hafnium titanium zinc nitride (HfTi2ZnN) (P4/mmm, tetragonal) by r2SCAN -> unscreened intraband plasma energy 3.15 eV, first (lowest) plasmon energy 15.47 eV, solar absorptance at zero transmittance 48 %, VLT (10 nm film) 21 %, hyperbolic bandwidth 0.00 eV, average interband contribution to Im(ε) in the 800–2500 nm range 22
hafnium dodecaboride (Fm-3m, cubic) by rSCAN -> optical reflectance for 589 nm light 25.44 %, refractive index n (λ = 589 nm) 1.333, extinction coefficient at 589 nm 1.307, refractive index n (λ = 193 nm) 2.174, extinction coefficient at 193 nm 1.601
ScHf4N5 (R-3m) by r2SCAN -> intraband plasma frequency 7.31 eV, v_F,rms 9.22 ×10⁵ m/s, bulk resistivity × electron mean free path 8.99 ×10⁻¹⁶ Ω m², smallest principal plasma frequency 6.52 eV, ω_p,max 7.67 eV, figure of merit ρλ along the optimal transport axis 8.15 ×10⁻¹⁶ Ω m²
Ca2MnAlO6 (P21/c) by r2SCAN+U -> total magnetic moment per atom 0.40 μ_B/atom